Calculated properties

Ag3V (P6_3/mmc) | r²SCAN | energy of formation: 0.2 eV/atom
Ni13Fe3 (P-6m2) | r²SCAN (remark: metallic, and in good metals electrons carry most of the heat) | bulk over shear modulus: 2.07 | longitudinal sound speed: 6.22 km/s | transverse sound speed: 3.37 km/s | mean sound speed: 3.76 km/s | Debye temperature: 508 K | minimum lattice thermal conductivity: 1.5 W/(m K)
MoCa3N3 (Cmcm) | r²SCAN | mean Bader basin volume (Ca): 13.0 Å³ | mean Bader basin volume (Mo): 22.4 Å³ | mean Bader basin volume (N): 17.6 Å³
Ag3LiRb2F12 (R-3) | HSE | calculated band gap: 3.7 eV
InRu5Zr2Si2 (P4/mbm) | r²SCAN | elastic constant (C11): 320 GPa | elastic constant (C12): 140 GPa | elastic constant (C13): 158 GPa | elastic constant (C33): 334 GPa | elastic constant (C44): 115 GPa | elastic constant (C66): 125 GPa
Sn2Au4AgBa (R-3m) | r²SCAN | shear modulus: 15.6 GPa | Young's modulus: 43.2 GPa | Poisson ratio: 0.39 | density: 11.1 g/cm³ | hydrostatic bulk modulus: 62.3 GPa | universal anisotropy index: 3.9
ReH2Br6 (P2_1/c) | r2SCAN+rVV10 | energy of formation: -0.3 eV/atom
Pt4NbCa2Ge3 (P-4m2) | r²SCAN | mean Bader charge (Ca): 1.44 e | mean Bader charge (Nb): 1.29 e | mean Bader charge (Pt): -1.16 e | mean Bader charge (Ge): 0.16 e
InZnAgTe3 (Cm) | r2SCAN+rVV10 | nearest neighbours (Zn–Te): 2.60 Å | nearest neighbours (Ag–Te): 2.75 Å | nearest neighbours (In–Te): 2.76 Å
Fe9Se10 (P-1) | GGA-PBEsol (remark: doubtful) | energy of formation: -0.1 eV/atom
Ag6Mo10O33 (P-1), interstitial Ag | r2SCAN with HSE06 band edges (remark: further charges may be stable) | transition level above valence band (+1/0): 2.42 eV | transition level below conduction band (+1/0): 0.70 eV
RhAuO2 (P6_3/mmc) | r²SCAN | bulk over shear modulus: 3.70 | longitudinal sound speed: 4.87 km/s | transverse sound speed: 2.17 km/s | mean sound speed: 2.45 km/s | Debye temperature: 312 K | minimum lattice thermal conductivity: 0.94 W/(m K)
Al4Pd3Y2Mg (P-4m2), neutral point defect Vac(Al) (site 3 of 3), 30-atom cell, from the pure elements | WC (remark: doubtful: it includes the strain energy of another functional's geometry) | defect formation energy: 0.6 eV
Ni5AlAs2 (Immm) | r²SCAN (remark: metallic, and in good metals electrons carry most of the heat) | bulk over shear modulus: 2.47 | longitudinal sound speed: 5.82 km/s | transverse sound speed: 2.99 km/s | mean sound speed: 3.34 km/s | Debye temperature: 428 K | minimum lattice thermal conductivity: 1.2 W/(m K)
SnCdTe2 (P4/mmm) | GAM | density of states within about 0.2 eV of the Fermi level: 0.246 states/eV per atom | mean Fermi velocity: 5.694 10⁵ m/s | shear modulus (Hill average): 17.31 GPa | Young's modulus (Hill average): 43.76 GPa | elastic constant C11: 53.66 GPa | elastic constant C12: 22.12 GPa
V2MnRb2O7 (P4_2/mnm) | r2SCAN+U shifted to the HSE06 gap | refractive index at long wavelengths: 1.81 | electronic permittivity: 3.26 | refractive index at 589 nm: 1.85 | birefringence at long wavelengths: 0.005 | birefringence at 589 nm: 0.021 | Abbe number: 22
CsCoAcF6 (Imma) | r2SCAN+U | energy above hull: 82 meV/atom | density: 5.35 g/cm³ | formation energy with spin-orbit coupling: -3.430 eV/atom
Zn3NaRb4F12 (Im-3m) | r²SCAN | field gradient's asymmetry (Zn): 0.00 | quadrupole coupling size (Zn): 8.50 MHz | highest NQR line (Zn): 2.55 MHz
H3O5BeP (Pna2_1) | r²SCAN | electron mass (along c): 0.53 m_e | electron mass (along a): 0.54 m_e | electron mass (along b): 0.58 m_e
TaZrSe4 (C2/m) | r2SCAN+rVV10 | reflectance (450 nm): 26 % | reflectance (550 nm): 38 % | reflectance (633 nm): 43 % | reflectance (650 nm): 42 %
As2S5 (C2/c) | r2SCAN + spin-orbit coupling | undoped carriers of each sign (900 K): 3e+16 per cm³
NiTeSe5 (P1) | r2SCAN+rVV10 | largest atomic moment: 1.18 μB | magnetisation: 0.00 T | lead of parallel spins over the best other order: -90 meV per magnetic atom
Rh12BaB6 (R-3m) | r²SCAN | resistivity times mean free path along worst axis: 15.4 ×10⁻¹⁶ Ω m²
MnF4 (I4_1/a) | r2SCAN+U | rms displacement at 298 K (Mn, c): 0.108 Å | rms displacement at 298 K (Mn, perpendicular to c): 0.082 Å | rms displacement at 298 K (F, c): 0.128 Å | rms displacement at 298 K (F, perpendicular to c): 0.120 Å
MnBiRbF6 (P312) | r2SCAN+U | electron mass (in the ab plane): 1.1 m_e | electron mass (along c): 1.2 m_e
PdP2 (C2/c) | r2SCAN + spin-orbit coupling (remark: The undoped crystal's own electrons and holes change the coefficient by 10 μV/K or more up to 10¹⁸ per cm³ at 600 K and up to 10¹⁹ at 900 K, and the second set's often at heavier doping and lower temperature too. Those values, of which some even have their sign reversed, hang on the gap, and on giving electrons and holes the same relaxation time. r2SCAN usually makes a gap too narrow. HSE06 gives these bands a gap of 0.99 eV) | undoped conductivity over relaxation time (best conducting, 300 K): 0.00023 ×10¹⁸ per Ω m s | undoped conductivity over relaxation time (best conducting, 600 K): 0.13 ×10¹⁸ per Ω m s | undoped conductivity over relaxation time (best conducting, 900 K): 1.3 ×10¹⁸ per Ω m s | undoped conductivity over relaxation time (second, 300 K): 0.00010 ×10¹⁸ per Ω m s | undoped conductivity over relaxation time (second, 600 K): 0.067 ×10¹⁸ per Ω m s | undoped conductivity over relaxation time (second, 900 K): 0.79 ×10¹⁸ per Ω m s
Cs5SiAs3 (P-62m), temperature: 300 | Boltzmann equation in PET-MAD, on a structure that the potential relaxed and DFT didn't | share of the lattice thermal conductivity that is tunnelling between modes at 300 K by the Boltzmann equation in a learned potential: 15.50 % | share of the heat-carrying phonons' scattering that is by four-phonon collisions at 300 K by the Boltzmann equation in a learned potential: 25.5 % | free path beyond which half of the heat is carried at 300 K by the Boltzmann equation in a learned potential: 8.2 nm | lattice thermal conductivity along a at 300 K by the Boltzmann equation in a learned potential: 0.33 W/(m K) | lattice thermal conductivity along b at 300 K by the Boltzmann equation in a learned potential: 0.33 W/(m K) | lattice thermal conductivity along c at 300 K by the Boltzmann equation in a learned potential: 0.61 W/(m K)
Zn (0001)/LaScO3 (100) (orthorhombic perovskite structure) interface | r2SCAN+rVV10 (remark: this method failed a lab check: a work of adhesion's change between two substrates) | work of separation: 0.78 J/m² | work of adhesion (at most twice the metal's surface energy): 0.78 J/m²
Rh3Pr2Si (R-3m) | r²SCAN | states at the Fermi level: 0.50 per eV per atom
Pt2CaGeSi (P4/nmm) | PET-OMAD-S (machine-learned potential) | volume: 18 Å³/atom
V6CP2 (C2/m) | r²SCAN | permittivity at 633 nm (ε1): -0.20 | permittivity at 633 nm (ε2): 25
Zn2Ag2Sc (Cm) | r²SCAN | interband ε2 (3 eV): 12 | interband ε2 (5 eV): 7.0